HgAgSBr [Pmma], electrons as charge carriers
functional: r2SCAN+SOC
300 K Seebeck coefficient when doped to 1e+18 carriers per cubic centimeter: -353 μV/K
300 K Seebeck coefficient when doped to 1e+19 carriers per cubic centimeter: -168 μV/K
300 K Seebeck coefficient when doped to 1e+20 carriers per cubic centimeter: -47 μV/K

Ba3Rh4Cu2 [C2/m]
functional: r2SCAN
per-atom electron population of the occupied Ba(5p) states: 6.0
occupied Ba 5p band center relative to the Fermi level: -13.61 eV
per-atom electron population of the occupied Rh(4d) states: 8.6
occupied Rh 4d band center relative to the Fermi level: -2.13 eV
per-atom electron population of the occupied Cu(3d) states: 9.8
occupied Cu 3d band center relative to the Fermi level: -2.55 eV